According to r2SCAN+U, WP2O7 (space group Pa-3) has a total magnetic moment per formula unit of 0.00 μB.
At the r²SCAN level, Li₆Hf₂TiN₆ (space group No. 162) shows a magnetic moment per formula unit of 0.00 μB.
According to r2SCAN+rVV10, Fe₂Co₃Ge (space group No. 164) has a net moment per formula unit of 10.89 μB.
According to GGA-PBEsol, ScTaRu₂ (space group No. 225) has a total spin moment per formula unit of 0.00 μB.
According to TM, ilmenite-type nickel(II) titanate has a total magnetic moment of 0.00 μB per formula unit.
According to r2SCAN+D4, Li₂C₂N₈·2H₂O (space group No. 2) has a magnetic moment per formula unit of 0.00 μB.
According to r2SCAN+rVV10, Ag₂HgSiTe₃Se (space group No. 8) has a total spin moment of 0.00 μB/formula unit.
At the revPBE level, Co₃PdNi₂ (space group No. 156) (remark: another spin order may be lower) shows a total magnetization per formula unit of 6.93 μ_B.